Simulation summary

baddeleyite titanium(IV) oxide | PBE | unit-cell volume 119.6 Å³ | number of atoms in the cell 12 | volume per atom 9.966 Å³
monoclinic Hg2OI in P2/m | r²SCAN+D4 | volume of the conventional unit cell (8 atoms) 212.6 Å³ | volume per atom 26.57 Å³
tetragonal CoCu4Al2 in I4mm | MACE-MPA-0 (machine-learned potential) | unit cell volume (Z = 2) 178.9 Å³ | volume per atom 12.78 Å³
monoclinic Cd2ZnBeTe4 in Pc | PBEsol | cell volume V 464.6 Å³ | number of formula units Z 2
Zr5Al2SiN in C2/m | PBEsol | cell volume V (Z = 4) 629.6 Å³
trigonal Pb4CdSnTe6 in P-3m1 | r2SCAN | cell volume V 398.8 Å³ | number of formula units Z 1
orthorhombic FeIrP in Amm2 | PET-OMat-S (machine-learned potential) | unit cell volume (Z = 6) 230.8 Å³
trigonal AgZn2ScO4 in P-3m1 | HSE06 | unit cell volume 103.3 Å³ | number of atoms in the cell 8
monoclinic Cu2GeSSe2 in Cm | r2SCAN | conventional cell volume 245.4 Å³ | number of formula units Z 2
BaScTe3 in C2/m | r2SCAN (remark: doubtful: it relaxed to a cell whose proportions differ from the given one's by over 8%) | conventional cell volume (20 atoms) 769.0 Å³
Rb2NaTa3O9 in P-3m1 | r²SCAN+D3(BJ)-ATM | volume of the conventional unit cell 191.6 Å³ | number of formula units Z 1 | volume per atom 12.78 Å³
hexagonal NaZnP in P-6m2 | HSE06 | unit cell volume 63.18 Å³ | number of formula units Z 1 | volume per atom 21.06 Å³
Hf3ZrO8 in Pm-3m | MACE-MPA-0 (machine-learned potential) | cell volume V 132.3 Å³ | number of formula units Z 1
cubic caesium hexafluorosilicate in Fm-3m | r2SCAN | conventional cell volume 701.4 Å³ | number of formula units Z 4
tetragonal cobalt difluoride in P4_2/mnm | PW91 | unit-cell volume 71.73 Å³ | number of atoms in the cell 6 | volume per atom 11.95 Å³
CaPbZr2O6 in Pmc21 | r2SCAN | unit cell volume (20 atoms) 272.0 Å³ | volume per atom 13.60 Å³
tetragonal Sc5RuPd4 in P4/mmm | AM05 | volume of the conventional unit cell 171.2 Å³ | number of formula units Z 1
orthorhombic Ga3AlP2As2 in Fmm2 | PBEsol | conventional cell volume 685.2 Å³ | number of formula units Z 4 | volume per atom 21.41 Å³
spinel cadmium selenochromite | PBE0 | cell volume V (56 atoms) 1262 Å³
Bi2InSbTe6 in Pm | PET-OMAD-S+D3(BJ) (machine-learned potential) | volume of the unit cell (Z = 1) 301.5 Å³
hexagonal niobium monoarsenide in P-6m2 | PBE | volume of the unit cell 35.53 Å³ | number of atoms in the cell 2 | volume per atom 17.76 Å³
orthorhombic WTiO4 in Imm2 | PBEsol | unit-cell volume (Z = 2) 192.5 Å³
rhombohedral stannic sulfide in R-3m | r²SCAN+rVV10 | volume of the unit cell (hexagonal axes, Z = 3) 209.7 Å³
HfSnSiGeO8 in Cm | PBE | conventional cell volume (Z = 2) 287.5 Å³